DFT results

We ran HSE06+SOC on mobile holes (h⁺) in monoclinic HfSrGeO₅ (space group C2/c, No. 15) and found that its thermopower S with 1e+18 carriers/cm³ at 600 K is 741 μV/K, its thermopower S with 1e+19 carriers/cm³ at 600 K is 543 μV/K, its thermopower S with 1e+20 carriers/cm³ at 600 K is 345 μV/K and its thermopower S with 1e+21 carriers/cm³ at 600 K is 148 μV/K.
When negative charge carriers (e⁻) in monoclinic CdAg₂GeTe₂Se₂ (space group C2, No. 5) is calculated with r2SCAN+SOC (remark: The undoped crystal's own electrons and holes change the coefficient by 10 μV/K or more up to 10¹⁸ per cm³ at 600 K and up to 10¹⁹ at 900 K, and the second set's often at heavier doping and lower temperature too. Those values hang on the gap, and on giving electrons and holes the same relaxation time. r2SCAN usually makes a gap too narrow. HSE06 gives these bands a gap of 0.67 eV), the thermopower S with 1e+18 carriers/cm³ at 600 K is -202 μV/K, the thermopower S with 1e+19 carriers/cm³ at 600 K is -127 μV/K and the thermopower S with 1e+20 carriers/cm³ at 600 K is -94 μV/K.
When negative charge carriers (e⁻) in tetragonal PZT 75/25 (space group I4mm, No. 107) is calculated with r2SCAN+SOC, the thermopower S with 1e+18 carriers/cm³ at 600 K is -456 μV/K, the thermopower S with 1e+19 carriers/cm³ at 600 K is -262 μV/K and the thermopower S with 1e+20 carriers/cm³ at 600 K is -99 μV/K.
When negative charge carriers (e⁻) in monoclinic ScKH₂As₂O₈ (space group C2/c, No. 15) is calculated with HSE06+SOC, the thermopower S with 1e+18 carriers/cm³ at 600 K is -504 μV/K, the thermopower S with 1e+19 carriers/cm³ at 600 K is -308 μV/K and the thermopower S with 1e+20 carriers/cm³ at 600 K is -133 μV/K.